First-principles data

formula  symmetry  functional  remark  result
Ni11Bi3As10  R-3m  DFT (r2SCAN)  -  volume of the unit cell (hexagonal axes) 1158 Å³; number of atoms in the cell 72
LiAsSe2  Cc  r²SCAN+rVV10  -  conventional cell volume 350.9 Å³; number of atoms in the cell 16
dysprosium aluminate  R3̄c  DFT (PBE)  -  unit cell volume (hexagonal axes) 312.4 Å³; number of atoms in the cell 30
Pb3SeTe2  I4/mmm  PET-OMAD-S (machine-learned potential)  -  volume of the unit cell (12 atoms) 382.3 Å³; volume per atom 31.86 Å³
NiGa16Sn7O40  P1  r²SCANh  -  volume of the unit cell (64 atoms) 748.2 Å³
C6N4  P21/c  PET-OMat-S+D3(BJ) (machine-learned potential)  -  conventional cell volume 313.6 Å³; number of atoms in the cell 20
infinite-layer CaCoO₂  P4/mmm  rigid-ion Morse (force field)  doubtful: it relaxed to a cell whose proportions differ from the given one's by over 8%  volume of the conventional unit cell (Z = 1) 48.78 Å³
BiSbS₃  R3m  r²SCAN+D4  -  unit cell volume (hexagonal axes) 380.3 Å³; number of formula units Z 3